Simulation summary

With PET-OMat-S (machine-learned potential), we obtain for NiO (space group Fm-3m) (remark: not the ground state) a cell volume V of 75.45 Å³, a number of atoms in the cell of 8 and a volume per atom of 9.431 Å³.
Calculations on rhombohedral InTlMg2 (space group No. 166) with DFT (r2SCAN) yield a unit cell volume (hexagonal axes, Z = 3) of 286.1 Å³.
With DFT (PBEsol), we obtain for MgCdS2 (space group Pmc21) a cell volume V of 189.0 Å³ and a number of atoms in the cell of 8.
With DFT (r2SCAN), we obtain for trigonal GaLuBr (space group No. 164) a unit cell volume (6 atoms) of 152.9 Å³.
Calculations on cubic CoRbF3 (space group No. 221) with DFT (PBEsol) yield a cell volume (5 atoms) of 67.74 Å³ and a volume per atom of 13.55 Å³.
Calculations on Sr2Sn2Se3S (space group Cm) with PET-OMAD-S (machine-learned potential) yield a volume of the unit cell of 444.0 Å³ and a number of formula units Z of 2.
Calculations on monoclinic Te6As3P5 (space group No. 6) with rev-vdW-DF2 yield a unit cell volume of 338.3 Å³, a number of atoms in the cell of 14 and a volume per atom of 24.16 Å³.
With DFT (r2SCAN), we obtain for V2MoSi (space group P42/mmc) a conventional cell volume (8 atoms) of 107.3 Å³ and a volume per atom of 13.41 Å³.
Calculations on cubic RuMoVTi (space group No. 216) with DFT-LDA yield a unit cell volume (16 atoms) of 220.5 Å³ and a volume per atom of 13.78 Å³.
With r2SCAN+U, we obtain for orthorhombic FeRbF4 (space group No. 57) a unit cell volume (24 atoms) of 367.2 Å³ and a volume per atom of 15.30 Å³.
With DFT (r2SCAN), we obtain for orthorhombic TcBa2NaN4 (space group No. 59) a unit cell volume (Z = 2) of 301.3 Å³ and a volume per atom of 18.83 Å³.
Calculations on rhombohedral Li4NBr (space group No. 166) with DFT (PBEsol) yield a volume of the unit cell (hexagonal axes, 18 atoms) of 241.3 Å³.
Calculations on trigonal Ti2Hf3Se7Te3 (space group No. 156) with SCAN+rVV10 yield a conventional cell volume of 382.6 Å³, a number of formula units Z of 1 and a volume per atom of 25.51 Å³.
Calculations on trigonal Sn3CuTaHf4 (space group No. 162) with DFT (r2SCAN) yield a unit cell volume of 355.9 Å³ and a number of formula units Z of 2.
Calculations on cristobalite-type BPO4 (space group I-4) with DFT (PBEsol) yield a volume of the conventional unit cell of 128.3 Å³, a number of atoms in the cell of 12 and a volume per atom of 10.69 Å³.
With hybrid DFT (HSE06), we obtain for monoclinic CoTa (space group No. 11) a volume of the conventional unit cell (Z = 2) of 55.84 Å³.